Calculated properties

DFT (r2SCAN) predicts that Hg$_3$MgS$_4$ [R3m] has a formation energy per atom of -0.6 eV/atom.

Boltzmann equation in PET-MAD, on a structure that the potential relaxed and DFT didn't, with Be's mass set to 65.4 gives Ga$_2$BeGeN$_4$ [I-4] (temperature: 300, mass of: Be, mass: 65.4) a direction-averaged lattice thermal conductivity κ$_{lat}$ at 300 K from the phonon BTE with a machine learning potential and one element's atomic mass altered of 66.08 W m⁻¹ K⁻¹, a largest eigenvalue of the κ$_l$ tensor at 300 K (Peierls–Boltzmann equation, machine-learned force field, mass of one species rescaled) of 68.64 W m⁻¹ K⁻¹, a Boltzmann-transport lattice thermal conductivity κ$_l$ along the poorest-conducting direction at 300 K from a machine-learned force field after mass substitution on one element of 60.95 W m⁻¹ K⁻¹, a κ$_{lat}$ anisotropy (max/min) at 300 K from the phonon BTE using an ML potential, with mass substitution on one element of 1.13, an average isotopically pure lattice thermal conductivity at 300 K (BTE, machine-learning potential, atomic mass of one element changed) of 71.02 W m⁻¹ K⁻¹ and an average fractional linewidth Γ/ω at T = 300 K from the ML-potential phonon BTE with a fictitious mass for one atomic species of 0.39 %.

DFT (r2SCAN) predicts that Cu$_2$CaO$_3$ [Pmmn] has an electric field gradient V$_{zz}$ at Ca of -2.01 ×10²¹ V/m², an EFG asymmetry (Ca) of 1, an unsigned quadrupole coupling constant (QCC) of Ca of 1.98 MHz, a Ca NQR frequency ν$_{NQR}$ (highest line) of 0.380 MHz, an electric field gradient V$_{zz}$ at Cu of 4.50 ×10²¹ V/m² and an EFG asymmetry (Cu) of 0.41.

r2SCAN+rVV10 predicts that Sc$_2$SrSe$_4$ [Cmcm] has an electric field gradient V$_{zz}$ at Sr of 4.83 ×10²¹ V/m², an EFG asymmetry (Sr) of 0.13, an unsigned quadrupole coupling constant (QCC) of Sr of 35.6 MHz, a Sr NQR frequency ν$_{NQR}$ (highest line) of 5.93 MHz, an electric field gradient V$_{zz}$ at Sc of -2.52 ×10²¹ V/m² and an EFG asymmetry (Sc) of 0.28.

DFT (r2SCAN) gives PtVTa$_2$ [Ama2] a minimum tantalum–vanadium bond distance d$_{min}$ of 2.51 angstrom, a minimum Ta–Ta interatomic distance of 2.56 angstrom and a minimum tantalum–platinum bond distance d$_{min}$ of 2.79 angstrom.

DFT (r2SCAN) gives Pd$_3$ZrSc [C2/m] a D(E$_F$) of 0.49 per eV per atom.

DFT (r2SCAN) predicts that Ta$_3$PaK$_4$O$_{12}$ [Im-3m] has an average net Bader charge per K atom of 0.84 e, an average net Bader charge per Pa atom of 2.99 e, an average net Bader charge per Ta atom of 3.03 e and an average net Bader charge per O atom of -1.29 e.

hybrid DFT (HSE06) predicts that F on O's site next to a vacancy of Hf in HfZrO4 [Pc] (an ordered alloy) (remark: F_O–v_Hf(+1) can rearrange into a lower defect; the host may rearrange around F_O–v_Hf(+1); F_O–v_Hf can rearrange into a lower defect; another spin is within 0.1 eV) has a defect magnetic moment μ in the q = +1 state of 0 μ_B.

DFT (r2SCAN) predicts that ZnY$_7$ [P4/mmm] has a formation energy per atom of -0.1 eV/atom.

DFT-PBEsol gives LaPdSi2 [Cmcm] (+0.75% biaxial strain in the (001) plane) a density of electronic states g(E) within roughly 0.2 eV on either side of the Fermi level of 0.414 states/eV per atom, a ΔE vs. the undeformed cell of 1.244 meV atom⁻¹ and a mean in-plane stress σ$_∥$ (positive = tensile) of 1.364 GPa.

SOGGA gives In$_3$Zn$_3$Ag$_3$Ti$_2$Zr [Cmm2] an atomic volume of 17 Å³/atom.

DFT (r2SCAN) gives CsSbP$_2$O$_8$ [P-3] (calculated at 600 K) a phonon frequency below which 50% of the heat is carried of 67 cm-1 and a phonon frequency below which 90% of the heat is carried of 388 cm-1.

DFT (r2SCAN) predicts that an AuZn/6H-SiC(0001) stack has an interfacial energy of 1.66 J m⁻².

GFN1-xTB (tight binding) predicts that TlGa4AlP6 [P3m1] has a Hill-averaged shear modulus G$_H$ of 32.73 GPa, an E$_{Hill}$ of 83.45 GPa, an elastic constant C$_{11}$ of 109.5 GPa, an elastic constant C$_{12}$ of 39.71 GPa, an elastic constant C$_{13}$ of 33.43 GPa and an elastic constant C$_{33}$ of 124.5 GPa.

DFT (r2SCAN) gives beta-CdP$_2$ a conduction-band Fröhlich electron–phonon coupling constant of 0.327, an E$_b$ (electron polaron) of 8.1 meV, a polaronic electron mass of 0.53 m₀, a hole–LO-phonon Fröhlich coupling α$_h$ of 0.430, a binding energy of the hole polaron of 11 meV and a hole effective mass including the polaron correction of 0.93 m₀.

DFT (r2SCAN) gives Ir$_2$CoFe$_{13}$ [P4/mmm] an atomic volume of 12 Å³/atom.